Simulation summary

Crystal & Space group & Method & Unit cell volume (Z = 12) [Å³] \\
\hline
NbFeSi$_2$ & #55 & r2SCAN & 629.8 \\